When TiNbSb in I4/mmm is calculated with r2SCAN meta-GGA, the average Bader charge of Ti is 1.14 e, the average Bader charge of Nb is 0.30 e and the average Bader charge of Sb is -1.44 e. When La2Pd3GaAs4 in P-4m2 is calculated with r2SCAN meta-GGA, the average Bader charge of La is 1.64 e, the average Bader charge of Pd is -0.46 e, the average Bader charge of Ga is 0.22 e and the average Bader charge of As is -0.53 e. When Li(NH₃)B₃H₈ in Cc is calculated with r2SCAN+rVV10, the average Bader charge of Li is 0.89 e, the average Bader charge of B is 1.40 e, the average Bader charge of N is -1.20 e and the average Bader charge of H is -0.35 e. We ran r2SCAN+rVV10 on K₂TlCaBr₅ in Cmc2₁ and found that its average Bader charge of K is 0.85 e, its average Bader charge of Tl is 0.65 e, its average Bader charge of Ca is 1.56 e and its average Bader charge of Br is -0.78 e.